| crystal | symmetry | functional | result |
|---|---|---|---|
| Y₄SbPTe₂ | P2/m, No. 10 | r²SCAN+rVV10 | interband contribution to ε_2 at 0.5 eV 14; interband contribution to ε_2 at 0.75 eV 4.9; interband contribution to ε_2 at 1 eV 5.8; interband contribution to ε_2 at 1.25 eV 5.7; interband contribution to ε_2 at 1.5 eV 4.0; interband contribution to ε_2 at 2 eV 5.2 |
| Ti₃Rh₁₂Sn | P4/mmm, No. 123 | DFT-r2SCAN | interband contribution to ε_2 at 0.5 eV 66; interband contribution to ε_2 at 0.75 eV 53; interband contribution to ε_2 at 1 eV 59; interband contribution to ε_2 at 1.25 eV 55; interband contribution to ε_2 at 1.5 eV 45; interband contribution to ε_2 at 2 eV 37 |
| ScMg₂Pd₂Zn | Pmc2₁, No. 26 | DFT-r2SCAN | interband contribution to ε_2 at 3 eV 8.6; interband contribution to ε_2 at 5 eV 5.0 |
| Sr₃Ag₂Sn₃ | Cmcm, No. 63 | DFT-r2SCAN | interband contribution to ε_2 at 3 eV 10; interband contribution to ε_2 at 5 eV 5.4 |
| Ra2LaIrO6 | Fm-3m | DFT-r2SCAN | interband contribution to ε_2 at 3 eV 1.4; interband contribution to ε_2 at 5 eV 0.75 |
| SrAg₁₀Ga₂ | Fmmm, No. 69 | DFT-r2SCAN | interband contribution to ε_2 at 3 eV 4.6; interband contribution to ε_2 at 5 eV 4.0 |
| Zn₂Ga₅ | C2/c, No. 15 | DFT-r2SCAN | interband contribution to ε_2 at 3 eV 11; interband contribution to ε_2 at 5 eV 1.9 |
| HfZr₂NiAu₂Al₃ | Amm2, No. 38 | DFT-r2SCAN | interband contribution to ε_2 at 0.5 eV 37; interband contribution to ε_2 at 0.75 eV 49; interband contribution to ε_2 at 1 eV 48; interband contribution to ε_2 at 1.25 eV 35; interband contribution to ε_2 at 1.5 eV 24; interband contribution to ε_2 at 2 eV 23 |
| Ba₂Zn₃In₄Sn | P4̄m2, No. 115 | DFT-r2SCAN | interband contribution to ε_2 at 0.5 eV 75; interband contribution to ε_2 at 0.75 eV 32; interband contribution to ε_2 at 1 eV 20; interband contribution to ε_2 at 1.25 eV 19; interband contribution to ε_2 at 1.5 eV 25; interband contribution to ε_2 at 2 eV 23 |
| MgRhIrSi | F4̄3m, No. 216 | DFT-r2SCAN | interband contribution to ε_2 at 3 eV 10; interband contribution to ε_2 at 5 eV 6.4 |
| Sc₅MgRh₆ | Immm, No. 71 | DFT-r2SCAN | interband contribution to ε_2 at 3 eV 7.2; interband contribution to ε_2 at 5 eV 14 |
| BaRuIrSi2 | I-4m2 | DFT-r2SCAN | interband contribution to ε_2 at 3 eV 11; interband contribution to ε_2 at 5 eV 6.4 |
| Ba₂Ca₃Si₇ | P6̄2m, No. 189 | DFT-r2SCAN | interband contribution to ε_2 at 0.5 eV 21; interband contribution to ε_2 at 0.75 eV 22; interband contribution to ε_2 at 1 eV 12; interband contribution to ε_2 at 1.25 eV 10; interband contribution to ε_2 at 1.5 eV 11; interband contribution to ε_2 at 2 eV 7.4 |
| Mg6Pd2Au | P42/mnm | DFT-r2SCAN | interband contribution to ε_2 at 3 eV 6.5; interband contribution to ε_2 at 5 eV 2.8 |
| Co₅B₂P | I4/mcm, No. 140 | DFT-r2SCAN | interband contribution to ε_2 at 0.5 eV 51; interband contribution to ε_2 at 0.75 eV 46; interband contribution to ε_2 at 1 eV 43; interband contribution to ε_2 at 1.25 eV 33; interband contribution to ε_2 at 1.5 eV 27; interband contribution to ε_2 at 2 eV 20 |
| LaRh₅Si₂ | Immm, No. 71 | DFT-r2SCAN | interband contribution to ε_2 at 3 eV 14; interband contribution to ε_2 at 5 eV 6.6 |